Calculated properties

* monoclinic TiSeO3F2 (P21/c): r²SCAN+rVV10 conventional cell volume 765.0 Å³, number of atoms in the cell 56
* trigonal PuScSrO6 (P-31c): r2SCAN conventional cell volume (Z = 2) 273.8 Å³
* orthorhombic Ir2Ca2S5O (Amm2): PBE conventional cell volume 360.2 Å³, number of formula units Z 2
* tetragonal In2ScYN4 (P4/mmm): HSE06 conventional cell volume 102.4 Å³, number of atoms in the cell 8, volume per atom 12.79 Å³
* orthorhombic Au6ScY5 (Immm): r2SCAN conventional cell volume 537.6 Å³, number of atoms in the cell 24, volume per atom 22.40 Å³
* tetragonal PtV (P4/mmm): LDA conventional cell volume (2 atoms) 26.91 Å³
* monoclinic Mn6W2MoSi3 (C2/m): HSEsol conventional cell volume 276.9 Å³, number of atoms in the cell 24
* monoclinic AlIn4P4As (Cm): PBEsol conventional cell volume 496.1 Å³, number of formula units Z 2, volume per atom 24.81 Å³
* tetragonal RuSe2 (P42/mnm): HSE12s conventional cell volume (Z = 2) 118.3 Å³
* cubic OsLaRb2O6 (Fm-3m): r2SCAN conventional cell volume 628.9 Å³, number of atoms in the cell 40
* tetragonal Al3Co (P4/mmm): PBEsol conventional cell volume 55.78 Å³, number of formula units Z 1, volume per atom 13.94 Å³
* L12 Al3Y: PBEsol conventional cell volume (4 atoms) 75.25 Å³, volume per atom 18.81 Å³
* orthorhombic FeCu2S3 (Pnma): r2SCAN conventional cell volume 432.5 Å³, number of atoms in the cell 24
* triclinic Zr3LiI6 (P-1): r²SCAN+D3 conventional cell volume 633.8 Å³, number of formula units Z 2
* Ba2AgSbO6 (I4/m): r2SCAN conventional cell volume 292.0 Å³, number of formula units Z 2
* cubic Nb2Cd2O7 (Fd-3m): HSE06 conventional cell volume 1117 Å³, number of formula units Z 8